Computed values

crystal, symmetry, theory, result
Mn3Ge2Sb, P-6m2, DFT-r2SCAN, unit cell volume 102.1 Å³; number of atoms in the cell 6; volume per atom 17.01 Å³
BaAu2O4, I4_1/a, MACE-MPA-0 (machine-learned potential), unit cell volume 449.4 Å³; number of formula units Z 4; volume per atom 16.05 Å³
KCaF3, R3c, r2SCAN0, "unit cell volume (hexagonal axes, Z = 6) 497.1 Å³"
CsCuGe2, P4_2/mmc, DFT-r2SCAN, unit cell volume 394.0 Å³; number of atoms in the cell 8
Mg3Zn2S2Te3, Imm2, DFT (LDA), unit cell volume 527.4 Å³; number of formula units Z 2
zinc-blende SnSi, -, AFQMC, unit cell volume 213.0 Å³; number of formula units Z 4
Mg2Si2SbPAs2, C2, PET-OMAD-S (machine-learned potential), unit cell volume 384.7 Å³; number of formula units Z 2; volume per atom 24.04 Å³
trirutile-type NiSb2O6, -, r2SCAN+U, unit cell volume 201.1 Å³; number of atoms in the cell 18
Tc4Os3Al, C2/m, DFT-r2SCAN, unit cell volume (160 atoms) 2243 Å³
Nb3WCo2, P4/mmm, DFT-r2SCAN, unit cell volume (Z = 1) 92.84 Å³
Ni6CSi2, P-62m, PW91, unit cell volume 92.91 Å³; number of formula units Z 1; volume per atom 10.32 Å³
Ga5PAsSb3, Imm2, DFT-r2SCAN, unit cell volume 514.6 Å³; number of formula units Z 2; volume per atom 25.73 Å³
CaAg2Au2, I4/mmm, DFT-r2SCAN, unit cell volume (Z = 2) 212.9 Å³
Fe5Si3, P63/mcm, DFT-PBEsol, unit cell volume 175.3 Å³; number of formula units Z 2
LaZnGe, P-6m2, DFT-PBEsol, unit cell volume (Z = 1) 67.20 Å³
BaCu2Ga, R-3m, DFT-PBEsol, "unit cell volume (hexagonal axes, 12 atoms) 261.3 Å³"
KHBr2, R-3m, HISS, "unit cell volume (hexagonal axes, 12 atoms) 441.5 Å³"
α-Sr2VO4, I4/mmm, DFT-PBEsol, unit cell volume (Z = 2) 179.5 Å³
Ag3O, P-31m, CHGNet 0.3.0 (machine-learned potential), unit cell volume (8 atoms) 127.1 Å³
Ge2Si5C, Amm2, DFT (LDA), unit cell volume 280.0 Å³; number of formula units Z 2; volume per atom 17.50 Å³
K2MgC4, I-42d, DFT-r2SCAN, unit cell volume (Z = 4) 583.5 Å³
LaLuS3, Pnma, MACE-MPA-0+D3(BJ) (machine-learned potential), unit cell volume 467.3 Å³; number of formula units Z 4; volume per atom 23.37 Å³
Ca7Ge3N2, Cmmm, DFT-r2SCAN, unit cell volume 532.8 Å³; number of formula units Z 2
HfZrTi2Si4, Pmmm, DFT-r2SCAN, unit cell volume (8 atoms) 128.7 Å³; volume per atom 16.09 Å³